Calculated properties

Within r2SCAN+D3(BJ), Ge3 S6 Se2 Si1 (space group P1) is found to have a unit cell volume (12 atoms) of 317.1 Å³.
Au1 Ga2 In1 (space group P4/mmm) was studied in DFT (PBEsol), where its unit cell volume equals 77.34 Å³ and its number of formula units Z equals 1.
Mn1 O7 V2 (space group R3̄m) was studied in r2SCAN+U, where its unit cell volume (hexagonal axes, Z = 3) equals 510.0 Å³.
monoclinic silver(II) oxide was studied in DFT (r2SCAN), where its unit cell volume (8 atoms) equals 108.2 Å³.
Within DFT (r2SCAN), ordered Cs₀.₅K₀.₅H (space group R3m) is found to have a unit cell volume (hexagonal axes, 12 atoms) of 322.6 Å³ and a volume per atom of 26.88 Å³.
Hf5 Ni1 Sb2 Tm1 (space group Amm2) was studied in DFT (r2SCAN), where its unit cell volume equals 380.5 Å³ and its number of atoms in the cell equals 18.
Within r2SCAN-L, Ni1 Pd2 Ta1 (space group P4/mmm) is found to have a unit cell volume of 58.36 Å³, a number of atoms in the cell of 4 and a volume per atom of 14.59 Å³.
Co3 La8 Pd1 (space group R3̄m) was studied in SOGGA, where its unit cell volume (hexagonal axes) equals 989.3 Å³ and its number of atoms in the cell equals 36.